FeSb(PO4)2 (space group P21/m) | r2SCAN+U+rVV10 | electrons per atom (filled shells, P 3p): 1.0 | band centre from the valence band top (filled shells, P 3p): -5.61 eV | electrons per atom (filled shells, O 2p): 5.0 | band centre from the valence band top (filled shells, O 2p): -3.49 eV
CeEu2TaO6 (space group P21/c) | r2SCAN+U | electrons per atom (filled shells, Eu 4f): 6.9 | band centre from the valence band top (filled shells, Eu 4f): -0.13 eV | electrons per atom (filled shells, Ta 5d): 2.3 | band centre from the valence band top (filled shells, Ta 5d): -6.85 eV | electrons per atom (filled shells, O 2p): 4.8 | band centre from the valence band top (filled shells, O 2p): -5.40 eV
YbOsB4 (space group Pbam) | r2SCAN | electrons per atom (filled shells, Yb 5d): 2.0 | band centre from the Fermi level (filled shells, Yb 5d): -5.23 eV | electrons per atom (filled shells, Yb 4f): 13.5 | band centre from the Fermi level (filled shells, Yb 4f): -0.69 eV | electrons per atom (filled shells, Os 5d): 6.6 | band centre from the Fermi level (filled shells, Os 5d): -3.75 eV
Y4CuGe8 (space group Pmm2) | r2SCAN | electrons per atom (filled shells, Ge 4p): 2.8 | band centre from the Fermi level (filled shells, Ge 4p): -2.86 eV
Pd6Ag2Au (space group Fmmm) | r2SCAN | electrons per atom (filled shells, Pd 4d): 9.4 | band centre from the Fermi level (filled shells, Pd 4d): -2.15 eV | electrons per atom (filled shells, Ag 4d): 9.8 | band centre from the Fermi level (filled shells, Ag 4d): -4.17 eV | electrons per atom (filled shells, Au 5d): 9.7 | band centre from the Fermi level (filled shells, Au 5d): -3.97 eV
Sc3Ni2PdSn3 (space group P-62m) | r2SCAN | electrons per atom (filled shells, Sc 3d): 1.9 | band centre from the Fermi level (filled shells, Sc 3d): -2.13 eV | electrons per atom (filled shells, Ni 3d): 8.9 | band centre from the Fermi level (filled shells, Ni 3d): -1.94 eV | electrons per atom (filled shells, Pd 4d): 9.3 | band centre from the Fermi level (filled shells, Pd 4d): -4.23 eV
CuAgGa2 (space group R3m) | r2SCAN | electrons per atom (filled shells, Cu 3d): 9.7 | band centre from the Fermi level (filled shells, Cu 3d): -3.51 eV | electrons per atom (filled shells, Ag 4d): 9.8 | band centre from the Fermi level (filled shells, Ag 4d): -5.45 eV | electrons per atom (filled shells, Ga 4s): 1.3 | band centre from the Fermi level (filled shells, Ga 4s): -6.31 eV
PrPd2Ge (space group Pnma) | r2SCAN | electrons per atom (filled shells, Ge 4p): 2.9 | band centre from the Fermi level (filled shells, Ge 4p): -3.27 eV
Ag6MgMo10O33 (space group P1) | r2SCAN+U | electrons per atom (filled shells, Ag 4d): 9.8 | band centre from the valence band top (filled shells, Ag 4d): -2.52 eV | electrons per atom (filled shells, Mo 4d): 3.4 | band centre from the valence band top (filled shells, Mo 4d): -5.74 eV | electrons per atom (filled shells, O 2p): 4.8 | band centre from the valence band top (filled shells, O 2p): -4.37 eV
V2RhAl2 (space group I4/mmm) | r2SCAN | electrons per atom (filled shells, V 3d): 4.0 | band centre from the Fermi level (filled shells, V 3d): -1.47 eV | electrons per atom (filled shells, Rh 4d): 8.5 | band centre from the Fermi level (filled shells, Rh 4d): -3.18 eV | electrons per atom (filled shells, Al 3p): 2.2 | band centre from the Fermi level (filled shells, Al 3p): -3.62 eV
C12H11IO (space group P-1) | r2SCAN+rVV10 | electrons per atom (filled shells, C 2p): 2.8 | band centre from the valence band top (filled shells, C 2p): -4.57 eV | electrons per atom (filled shells, H 1s): 0.7 | band centre from the valence band top (filled shells, H 1s): -5.43 eV | electrons per atom (filled shells, O 2p): 4.3 | band centre from the valence band top (filled shells, O 2p): -3.55 eV
SrNiGeN (space group P4/nmm) | r2SCAN | electrons per atom (filled shells, N 2p): 4.5 | band centre from the Fermi level (filled shells, N 2p): -2.61 eV
Ba2AuSb2 (space group C2/m) | r2SCAN+rVV10 | electrons per atom (filled shells, Sb 5p): 4.4 | band centre from the Fermi level (filled shells, Sb 5p): -2.44 eV
Cu2ZnSnSe3S (space group Cm) | r2SCAN | electrons per atom (filled shells, Sn 5p): 2.0 | electrons per atom (filled shells, Se 4p): 4.8 | band centre from the Fermi level (filled shells, Se 4p): -3.80 eV | electrons per atom (filled shells, S 3p): 4.9 | band centre from the Fermi level (filled shells, S 3p): -4.36 eV
RhSnTe4 (space group C2/m) | r2SCAN+rVV10 | electrons per atom (filled shells, Rh 4d): 8.3 | band centre from the Fermi level (filled shells, Rh 4d): -2.65 eV | electrons per atom (filled shells, Sn 5s): 1.5 | band centre from the Fermi level (filled shells, Sn 5s): -7.38 eV | electrons per atom (filled shells, Sn 5p): 2.3 | electrons per atom (filled shells, Te 5s): 1.8
C11H24N2O4 (space group P1) | r2SCAN+rVV10 | electrons per atom (filled shells, C 2p): 2.8 | band centre from the valence band top (filled shells, C 2p): -4.20 eV | electrons per atom (filled shells, H 1s): 0.7 | band centre from the valence band top (filled shells, H 1s): -4.92 eV | electrons per atom (filled shells, O 2p): 4.7 | band centre from the valence band top (filled shells, O 2p): -2.42 eV